Simulation summary

formula  space group  theory  result
SnSe7  #1  r²SCAN+rVV10  unit-cell volume 1282 Å³; number of atoms in the cell 48
SrLa2PbO6  #148  PBEsol  volume of the unit cell (hexagonal axes) 495.2 Å³; number of atoms in the cell 30